DFT results

Hf5PdRh6 in Immm by r2SCAN => colour CIELAB (L*) 73, colour CIELAB (a*) 1, colour CIELAB (b*) 2, colour CIELAB (C*) 2
DyNbO4 in I41/a by derived from a search for surface states (r2SCAN) (remark: 4f levels left out) => share of the crystal's semilocal gap that the face keeps 96 %